compound	space group	case	theory	remark	result
Sc<sub>2</sub>TeO<sub>6</sub>	P321	-	r2SCAN meta-GGA	-	maximum TSM electromechanical coupling k² 0.3 %; thin-film piezo coefficient e31f (max.) 0.24 C m⁻²; maximum thin-film energy harvesting figure of merit 0.4 GPa
LiSrP	P-6m2	(11-20) biaxial strain, ε = -1.2%	AM05	-	strain energy per atom 2.192 meV/atom; avg. in-plane stress (+ = tension) -1.344 GPa
Fe5Sn(PO4)6	R3	-	r²SCAN+U	-	net magnetization 0.11 Bohr magnetons per atom
PbPdSi(P<sub>2</sub>O<sub>7</sub>)<sub>2</sub>	P2<sub>1</sub>/m	-	r2SCAN meta-GGA	-	V<sub>zz</sub> at the Pb nucleus -17.6 ×10²¹ V/m²; (V<sub>xx</sub> − V<sub>yy</sub>)/V<sub>zz</sub> at the Pb site 0.71; V<sub>zz</sub> at the Si nucleus 1.10 ×10²¹ V/m²; (V<sub>xx</sub> − V<sub>yy</sub>)/V<sub>zz</sub> at the Si site 0.16
CdSiP2	I-42d	Cd 3d5/2 core level	HSE06 hybrid DFT	-	electron binding energy with the valence band edge E<sub>v</sub> taken as zero 401.81 eV
Ti<sub>8</sub>C<sub>4</sub>Bi	C2/m	-	r2SCAN meta-GGA	-	unscreened Drude plasma frequency ħω_p 2.63 eV; smallest eigenvalue of the unscreened plasma frequency tensor 1.90 eV; lowest plasmon frequency 15.94 eV; solar absorptivity of the opaque material 48 %; visible transmittance T<sub>vis</sub> at a film thickness of 10 nm 33 %; width of the hyperbolic frequency range 0.00 eV
YVN<sub>2</sub>	P6<sub>3</sub>/mmc	-	HSE06 hybrid DFT	-	computed min. direct gap 0.87 eV
HfGeSe3	Pnma	(101) surface	r²SCAN+rVV10	-	surface energy per unit area 0.21 J/m²
Zr2CuAs4	P-4m2	-1.5% biaxial strain in the (001) plane	r2SCAN meta-GGA	-	softest optical mode frequency at q = 0 (negative if unstable) 78.52 cm-1
La<sub>2</sub>RuPd	Amm2	-	r2SCAN meta-GGA	-	width of the hyperbolic frequency range 0.00 eV; mean interband ε″ (800–2500 nm) 34
BaMg<sub>3</sub>TiN<sub>4</sub>	Cm	Dy<sub>Ba</sub> center, at the chemical potential limit most favorable to the defect	r²SCAN with HSE06 band edges	further charges may be stable	formation energy with the Fermi level at midgap 1.25 eV
RuRh3Co2Al6	P4/mmm	neutral Ru vacancy, 48-atom cell, from the pure elements	r²SCAN+rVV10	doubtful: it includes the strain energy of another functional's geometry	defect formation enthalpy ΔH<sub>f</sub> 1.59 eV